DFT results

| Crystal | Symmetry | Theory | Remark | Result |
|---|---|---|---|---|
| CaYNi4 | F-43m | r2SCAN | - | unit cell volume (Z = 4) 359.8 Å³; volume per atom 14.99 Å³ |
| In2SbAs | P-4m2 | r2SCAN | - | volume of the unit cell 127.3 Å³; number of atoms in the cell 4 |
| zinc fluoride (ZnF2) | P3_121 | r2SCAN | - | conventional cell volume 120.5 Å³; number of formula units Z 3 |
| magnesium beryllium carbide (MgBeC) | F-43m | r2SCAN | - | conventional cell volume (12 atoms) 119.3 Å³ |
| Sc2GeTe4 | C2/m | r2SCAN | - | cell volume 420.7 Å³; number of formula units Z 2 |
| intermetallic Hf2V3Fe | P6_3/mmc | PBEsol | - | conventional cell volume 180.9 Å³; number of atoms in the cell 12 |
| BiSbNb2O8 | I-4 | MS-B86bl | - | unit cell volume (Z = 2) 319.9 Å³ |
| YLa3O4I4 | I4mm | MACE-MPA-0+D3(BJ) (machine-learned potential) | - | cell volume V 599.9 Å³; number of formula units Z 2 |
| sodium calcium cesium chloride (NaCa2CsCl6) | R3 | PET-MAD-S 1.6+D3(BJ) (machine-learned potential) | - | cell volume (hexagonal axes) 871.7 Å³; number of formula units Z 3 |
| NdAsO4 | P6_222 | r2SCAN | - | volume of the conventional unit cell (18 atoms) 304.9 Å³ |
| K4Na2AsBi | P-6m2 | PBEsol | - | unit cell volume 281.5 Å³; number of atoms in the cell 8; volume per atom 35.18 Å³ |
| CdTeO2F2 | Cmcm | r2SCAN | - | cell volume 370.8 Å³; number of formula units Z 4 |
| intermetallic La2Ir2In | C2/c | r2SCAN | - | volume of the conventional unit cell (Z = 4) 477.0 Å³ |
| sodium selenide (Na2Se5) | C2/m | PET-MAD-S 1.6 (machine-learned potential) | - | conventional cell volume (14 atoms) 352.6 Å³; volume per atom 25.18 Å³ |
| anatase TiO2 | I4_1/amd | GFN1-xTB (tight binding) | - | unit cell volume (12 atoms) 122.1 Å³ |
| UBaSb2N | P4/nmm | r2SCAN | - | unit cell volume 271.3 Å³; number of atoms in the cell 10 |
| sodium beryllium phosphide (NaBeP) | P4/nmm | PET-OMat-S (machine-learned potential) | - | cell volume 95.43 Å³; number of atoms in the cell 6; volume per atom 15.91 Å³ |
| bismuth iron sulfide (BiFeS3) | R3m | SevenNet-0 (machine-learned potential) | - | cell volume V (hexagonal axes) 286.9 Å³; number of formula units Z 3 |
| intermetallic CrWPt10 | I4/mmm | HSE06 | doubtful | volume of the conventional unit cell 361.1 Å³; number of atoms in the cell 24 |
| intermetallic MnFe2Al3 | P4/mmm | MACE-MPA-0 (machine-learned potential) | - | volume of the conventional unit cell (6 atoms) 73.05 Å³ |
| Sb2Ga2SSe5 | Cm | r²SCAN+D3(BJ) | - | unit-cell volume (20 atoms) 486.2 Å³ |
| Na3Ca2NbO6 | Fddd | r2SCAN | - | cell volume V 1217 Å³; number of formula units Z 8 |
| ordered Ga0.8Al0.2Sb | R3m | r²SCAN+rVV10 | - | unit cell volume (hexagonal axes) 857.7 Å³; number of atoms in the cell 30; volume per atom 28.59 Å³ |
| titanium aluminum oxide (Ti3Al2O) | P4_132 | r2SCAN | - | unit cell volume (24 atoms) 326.4 Å³ |